Simulation summary

Calculations on orthorhombic HfOsBe2 in Amm2, orthorhombic with r2SCAN yield a magnetic moment of 0.00 μB per atom.
Calculations on the (110) face of roquesite (CuInS2) (thickness t = 9.9 Å) with HSE06 yield an E_vac − E_VBM of 5.86 eV. Measurements on CuInS2 (I-42d) find a surface ionisation energy of 5.05 eV.
Calculations on AgSeS in Pmn21 with PBEsol yield an average volume per atom of 20.9 Å³ per atom.
Calculations on tetragonal SrSbTe2 in P4/mmm, tetragonal with r2SCAN+rVV10 yield a ρ of 5.66 g cm⁻³, a decomposition energy (negative if stable) of 136 meV atom⁻¹, an energy of cohesion of 3.38 eV per atom and an electronic DOS g(E_F) of 0.37 per eV per atom.
Calculations on orthorhombic InOI in Pmmn, orthorhombic with r2SCAN yield a calculated energy gap of 1.51 eV.
Calculations on rhombohedral NaFe4ScO8 in R3m, rhombohedral with r2SCAN yield a ρ of 4.40 g cm⁻³, a decomposition energy (negative if stable) of 102 meV atom⁻¹ and an energy of cohesion of 5.32 eV per atom.
With r2SCAN, we obtain for RuCuAl2 in Fm-3m a bulk elastic modulus of 178 GPa.
With r2SCAN, we obtain for cubic PdPb2 in Fm-3m, cubic a solar absorption efficiency of a flat surface of 20 %, a localized surface plasmon resonance quality factor −ε_1/ε_2 at 633 nm of 2.60, a reflectance at 633 nm of 86 % and a T_vis (daylight, 10 nm thick film) of 39 %.
Calculations on the (100) surface of TaWO4 in Cmmm (10.5 Å film) with PBEsol yield a work function of 4.33 eV.
Calculations on ZrNBr in I-4m2 with r2SCAN+rVV10 yield a calculated energy gap of 2.49 eV.
Calculations on β-cristobalite SiO2 in I-42d (-1% uniaxial strain along [001]) with PBE yield a calculated energy gap of 6.66 eV. Measurements on unstrained SiO2 (phase not stated) find a band gap of 9.0 eV (indirect).
With PBE, we obtain for rocksalt HfN in Fm-3m, cubic (ε_biax = -1.2% in the (110) plane) a density of states N(E) averaged over approximately E_F ± 0.2 eV of 0.296 states/eV per atom, an average Fermi velocity of 10.99 10⁵ m/s, an energy difference ΔE with respect to the unstrained lattice of 5.438 meV atom⁻¹ and an average in-plane stress (tensile positive) of -6.453 GPa.
With r2SCAN, we obtain for GdWRu2 in Fm-3m an average volume per atom of 16.9 Å³ per atom.
With PET-OMAD-S (machine-learned potential), we obtain for rhombohedral YOF (remark: without LO-TO splitting) a highest phonon wavenumber at q = 0 (without LO–TO splitting) of 461 cm⁻¹.
Calculations on a two-dimensional structure of CdF2 (2L, parallel, top-layer F over bottom-layer Cd) with HSEsol yield a calculated minimum vertical band gap of 5.504 eV.
Calculations on orthorhombic Rb2CoCl4 in Pnma, orthorhombic with r2SCAN+U+rVV10 yield a largest atomic magnetic moment of 2.56 μ_B, a μ_0M of 0.00 T and a ferromagnetic stabilization energy relative to the lowest competing magnetic order of -1 meV per magnetic atom.
With r2SCAN+rVV10, we obtain for trigonal Mn3Cr2S6 in P-3m1, trigonal a ρ of 3.99 g cm⁻³, a decomposition energy (negative if stable) of 85 meV atom⁻¹ and an energy of cohesion of 4.33 eV per atom.
Calculations on wurtzite AlP in P6_3mc, hexagonal with PBEsol (remark: without LO-TO splitting) yield a highest phonon wavenumber at q = 0 (without LO–TO splitting) of 433 cm⁻¹.
With MACE-MPA-0 (machine-learned potential), we obtain for orthorhombic In2GaN3 in Immm, orthorhombic an enthalpy of formation of 0.20 eV per atom.
With r2SCAN, we obtain for rhombohedral LiSm(CO3)2 in R-3, rhombohedral an average volume per atom of 10.9 Å³ per atom.
With r2SCAN, we obtain for trigonal Ca3CdSn2 in P-3m1, trigonal a magnetic moment of 0.00 μB per atom.
With HSE06, we obtain for spinel MgIn2Se4 a calculated energy gap of 1.83 eV.
With r2SCAN, we obtain for rhombohedral YNiAl4Ge2 in R-3m, rhombohedral a ρ of 4.51 g cm⁻³, a decomposition energy (negative if stable) of -54 meV atom⁻¹, an energy of cohesion of 4.42 eV per atom and an electronic DOS g(E_F) of 0.15 per eV per atom.
With r2SCAN, we obtain for elpasolite Cs2NaYCl6 a magnetic moment of 0.00 μB per atom.